Within r2SCAN+rVV10, K3PO2S2 (space group Pnma, No. 62) is found to have a theoretical minimum direct band gap of 4.15 eV.
Within PBE+U, FeRuF6 (space group P-1, No. 2) is found to have a theoretical minimum direct band gap of 0.18 eV.